First-principles data

| crystal | space group | case | method | greatest distance moved by any host atom [Å] |
|---|---|---|---|---|
| alpha-tin(II) fluoride | C2/c, #15 | neutral H interstitial defect, 48 atoms per supercell | DFT-PBEsol | 0.583 |
| LaPt3Al2 | P6/mmm, #191 | neutral Al self-interstitial, 36 atoms per supercell | DFT-r2SCAN | 0.877 |
| GaAl2PSb2 | P3m1, #156 | neutral Ga self-interstitial, 54 atoms per supercell | DFT-r2SCAN | 0.093 |
| In2NP | Cm | neutral O interstitial, 36-atom cell | DFT-r2SCAN | 0.445 |